Fe4MnO10Sr5 (Fmmm) by r2SCAN+U shifted to the HSE06 gap -> computed offset of the absorption onset above the band gap 0.74 eV, direct optical absorption onset E_onset at 10 μm⁻¹ 1.72 eV, coefficient of direct absorption for 589 nm light 2.5 per μm, ideal solar cell efficiency for a 0.5 μm thick absorber with direct absorption only 13.0 %